DFT results

C$_{22}$H$_{18}$O$_{2}$ [P-1], external pressure of 4 GPa; rVV10 (remark: doubtful: the result may have an error that comes from the set-up or the analysis); longest C bond length in the first coordination shell 1.515 angstrom